First-principles data

tetragonal Ti₈Co₂ZnC₈ in I4/mmm, tetragonal was studied in r²SCAN, where its modulus of elasticity in shear equals 153 GPa and its Young's modulus of elasticity equals 377 GPa.

rhombohedral Mg₃Rh₄Al in R3̄m, rhombohedral was studied in r²SCAN, where its modulus of elasticity in shear equals 77.9 GPa, its Young's modulus of elasticity equals 199 GPa, its Poisson's ratio (μ) equals 0.28, its volumetric mass density equals 7.44 g/cm^3, its inverse volume compressibility equals 148 GPa and its A^U equals 0.05.

hexagonal Y₂Cu₃Ga₆ in P6̄2m, hexagonal was studied in r²SCAN, where its modulus of elasticity in shear equals 35.2 GPa, its Young's modulus of elasticity equals 93.9 GPa, its Poisson's ratio (μ) equals 0.33, its volumetric mass density equals 6.77 g/cm^3, its inverse volume compressibility equals 93.9 GPa and its A^U equals 0.29.

monoclinic SrY₂Ni₄Ga₂ in C2/m, monoclinic was studied in r²SCAN, where its modulus of elasticity in shear equals 34.4 GPa, its Young's modulus of elasticity equals 91.5 GPa, its Poisson's ratio (μ) equals 0.33, its volumetric mass density equals 6.36 g/cm^3, its inverse volume compressibility equals 87.5 GPa and its A^U equals 1.0.

monoclinic Zn₃Mn₃(AsO₄)₄ in P2₁/c, monoclinic was studied in r2SCAN+U, where its modulus of elasticity in shear equals 28 GPa and its Young's modulus of elasticity equals 73 GPa.

Within r²SCAN, trigonal CaMn₂Nb₃O₉ in P3c1, trigonal is found to have a modulus of elasticity in shear of 62 GPa and a Young's modulus of elasticity of 167 GPa.

Within r²SCAN, BaMg9Ag3 in C2/m is found to have a modulus of elasticity in shear of 20.2 GPa, a Young's modulus of elasticity of 52.5 GPa, a Poisson's ratio (μ) of 0.30, a volumetric mass density of 3.79 g/cm^3, an inverse volume compressibility of 43.1 GPa and an A^U of 1.1.

Within r2SCAN+rVV10, orthorhombic BaTaO₂N (barium tantalum oxynitride) in Pmc2₁, orthorhombic is found to have a modulus of elasticity in shear of 95 GPa and a Young's modulus of elasticity of 232 GPa.